Calculated properties

Formula	Symmetry	Method	Remark	d ln M/d ln V	Incompressibility K [GPa]
YZrMn4Ge4	P4/mmm	DFT (r2SCAN)	-	0.83	92.2
intermetallic Hf$_{2}$Fe$_{7}$	C2/m, No. 12	DFT (r2SCAN)	-	0.94	153
HfFeCoB2	I-4m2	DFT (r2SCAN)	-	2.77	218
europium rhodium phosphide EuRh$_{2}$P$_{2}$	I4/mmm, No. 139	DFT (r2SCAN)	-	0.06	146
intermetallic Ti$_{3}$Zn$_{2}$In$_{2}$	Cmmm, No. 65	DFT (r2SCAN)	-	3.41	103
nickel germanide Ni$_{8}$Ge	I4/mmm, No. 139	DFT (r2SCAN)	-	2.46	206
Rb2LiMnCl6	P-3m1	r2SCAN+U+rVV10	-	0.11	21.3
copper chromium tantalum sulfide CuCrTaS$_{4}$	Imma, No. 74	DFT (r2SCAN)	-	0.57	102
FeSn(BO$_{3}$)$_{2}$	P$\bar{1}$, No. 2	r2SCAN+U	-	0.02	156
intermetallic HfCo$_{4}$Rh	F$\bar{4}$3m, No. 216	DFT (r2SCAN)	-	0.69	206
barium copper ruthenium oxide Ba$_{3}$Cu$_{2}$RuO$_{9}$	P$\bar{3}$m1, No. 164	DFT (r2SCAN)	-	-1.48	126
intermetallic MnFe$_{2}$Zn$_{6}$	C2/m, No. 12	DFT (r2SCAN)	-	0.54	109
CrW$_{2}$Se$_{4}$S$_{2}$	Pc, No. 7	r2SCAN+rVV10	-	0.52	38.6
Tb2FeC4	Ibam	DFT (r2SCAN)	4f moments left out	3.55	150
calcium manganese oxide CaMnO$_{2}$	Fd$\bar{3}$m, No. 227	r2SCAN+U	-	0.08	135
intermetallic Ni$_{5}$Cu$_{4}$	I4/mmm, No. 139	DFT (r2SCAN)	-	1.11	195
titanium vanadium carbide Ti$_{5}$VC$_{3}$	Cmmm, No. 65	DFT (r2SCAN)	-	12.6	199
Ti2IrPd	P4/mmm	DFT (r2SCAN)	-	1.13	196
intermetallic MnZn$_{6}$	Fm$\bar{3}$m, No. 225	DFT (r2SCAN)	-	1.12	82.9
intermetallic Co$_{5}$Ni$_{4}$	I4/mmm, No. 139	DFT (r2SCAN)	-	0.43	224
intermetallic Co$_{3}$Zn$_{2}$	R$\bar{3}$m, No. 166	DFT (r2SCAN)	-	0.61	160
Y5Fe2Te2	Cmcm	r2SCAN+rVV10	-	0.59	62.6
intermetallic CoNi$_{6}$Rh$_{2}$	C2/m, No. 12	DFT (r2SCAN)	-	1.13	222
V5Mo4Fe	P4/mmm	DFT (r2SCAN)	-	3.24	209